| Crystal | Space group | Method | Net magnetic moment [μB per formula unit] |
|---|---|---|---|
| Cs$_{2}$AgBSe$_{4}$ | Pc | r²SCAN+rVV10 | 0.00 |